DFT results

Calculations on Co2YZn (R3m) with PET-OMat-S (machine-learned potential) yield a volume of the unit cell (hexagonal axes) of 204.3 Å³, a number of formula units Z of 3 and a volume per atom of 17.02 Å³.
Calculations on CuGeMn2 (P4/mmm) with MACE-MPA-0 (machine-learned potential) yield a volume of the unit cell of 51.79 Å³ and a number of atoms in the cell of 4.
Calculations on K2O6ReSc (R-3m) with r2SCAN yield a volume of the unit cell (hexagonal axes) of 841.2 Å³, a number of formula units Z of 6 and a volume per atom of 14.02 Å³.
Calculations on RuZr3 (Immm) with r2SCAN yield a volume of the unit cell (Z = 2) of 160.8 Å³.
With r2SCAN, we obtain for InS5TaTl2 (Pc) a volume of the unit cell (Z = 8) of 1902 Å³.
Calculations on Tl3La2Br15 (R32) with r2SCAN yield a volume of the unit cell (hexagonal axes) of 3852 Å³, a number of atoms in the cell of 60 and a volume per atom of 64.20 Å³.
With r2SCAN, we obtain for Al2Be2S5 (P1) a volume of the unit cell of 164.4 Å³ and a number of formula units Z of 1.
Calculations on Al3BaMn (Pm-3m) with PBEsol yield a volume of the unit cell (Z = 1) of 104.8 Å³ and a volume per atom of 20.97 Å³.
With r2SCAN+D4, we obtain for Bi3InTl2 (P4/mmm) a volume of the unit cell (6 atoms) of 184.9 Å³.
Calculations on Mg3S8Zn5 (Pm) with MACE-MPA-0 (machine-learned potential) yield a volume of the unit cell (16 atoms) of 341.2 Å³.
With r2SCAN, we obtain for NiPaSn (Pnma) a volume of the unit cell (12 atoms) of 246.1 Å³.
Calculations on cubic MoNiO6Sr2 with r2SCAN+rVV10 yield a volume of the unit cell (Z = 4) of 481.7 Å³.
With r2SCAN, we obtain for CoN4VY2 (P21/m) a volume of the unit cell (Z = 2) of 226.2 Å³ and a volume per atom of 14.14 Å³.
Calculations on Al4CoMn (P4/mmm) with HSE06 yield a volume of the unit cell of 77.13 Å³ and a number of formula units Z of 1.
With HSE06, we obtain for As2Ga4InP3 (I-4m2) a volume of the unit cell of 447.4 Å³ and a number of formula units Z of 2.
Calculations on CoGa2Te4 (P-42m) with PBE yield a volume of the unit cell of 212.0 Å³ and a number of atoms in the cell of 7.